DFT results

Formula & Space group & System & Theory & Result & lab value \\
\hline
cubic Laves phase LuCo2 & Fd-3m, no. 227 & - & a learned potential, quasi-harmonic to first order, on a structure that the potential relaxed and DFT didn't & MLIP-predicted CLTE at T = 300 K, averaged over the three axes 12.0 10⁻⁶/K; average linear CTE (300–1000 K, MLIP) 12.5 10⁻⁶/K; MLIP-predicted mode-averaged Gruneisen parameter at T = 300 K 1.61; MLIP-predicted isochoric thermal pressure coefficient at 300 K 4.28 MPa/K; α_a(300 K) from a machine-learned interatomic potential 12.0 10⁻⁶/K; b-axis CTE at 300 K (ML potential) 12.0 10⁻⁶/K & - \\
ordered ZnS0.8Te0.2 & I-4m2, no. 119 & - & PET-OMat-S (machine-learned potential) & volume 21.9 Å³ per atom & - \\
PbNi(CN)4 & P2/c, no. 13 & - & r2SCAN+rVV10 & ΔH_f 0.30 eV/atom & - \\
ordered Sc0.5Al0.5N & P3m1, no. 156 & - & PBEsol & volumetric mass density 3.382 g/cc; mean nearest-neighbor separation 1.952 Å; a-axis length 3.305 Å; c 10.38 Å; avg. NN distance at the Sc site (4 neighbors) 2.051 Å & - \\
B2 ScCu & Pm-3m, no. 221 & - & r2SCAN & volumetric mass density 5.32 g/cc; decomposition energy (negative if stable) -36 meV/atom; atomisation energy per atom 4.23 eV/atom; D(E_F) 0.62 per eV per atom & - \\
Li2CuSi2 & I41/amd, no. 141 & - & r2SCAN with the coupling to phonons & γ (r2SCAN) 3.35 mJ/(mol K²) & - \\
galena (PbS) & Fm-3m & -0.5% biaxial strain in the (001) plane & PBE & calculated minimum direct band gap 0.474 eV & unstrained PbS (rocksalt, Fm-3m): smallest direct gap = 0.41 eV (300 K, direct) \\
MgGeAs2 & R-3m, no. 166 & - & PBEsol & volume 19.8 Å³ per atom & - \\
RbAlSiO4 & Pna21, no. 33 & - & r2SCAN & volumetric mass density 3.16 g/cc; decomposition energy (negative if stable) -49 meV/atom; atomisation energy per atom 5.94 eV/atom & density = 3.14 g/cm³ \\
LiOH & P4/nmm & - & HSE06 & calculated smallest direct band-gap energy E_g,dir 5.93 eV & - \\
ZrNi3Au2 & P63mc, no. 186 & spin-restricted & r2SCAN & compression modulus 190 GPa & - \\
ScP2 & P6/mmm, no. 191 & - & PBEsol & volume 16.2 Å³ per atom & - \\